DFT results

When C1 N1 Y4 (#12) is calculated with r²SCAN, the density ρ is 4.81 g/cm³, the E_hull (compound itself excluded from the hull) is 32 meV per atom, the cohesive energy per atom is 5.64 eV/atom and the electronic DOS g(EF) is 0.56 per eV per atom. We ran r²SCAN on As2 C1 Sc6 (#14) and found that its density ρ is 4.08 g/cm³, its E_hull (compound itself excluded from the hull) is 1 meV per atom, its cohesive energy per atom is 5.10 eV/atom and its electronic DOS g(EF) is 0.57 per eV per atom. We ran r²SCAN on YMo2Fe5Co5 (P-1) and found that its density ρ is 8.23 g/cm³, its E_hull (compound itself excluded from the hull) is 181 meV per atom, its cohesive energy per atom is 4.78 eV/atom and its electronic DOS g(EF) is 0.82 per eV per atom. When Ag2 Al3 Pd1 (#156) is calculated with PBEsol, the density ρ is 7.047 g/cm³, the average nearest-neighbour interatomic distance is 2.660 angstrom, the a-axis lattice constant is 2.912 angstrom, the length of lattice vector c is 12.93 angstrom and the average distance from the Pd site to its 12 nearest neighbors is 2.796 angstrom.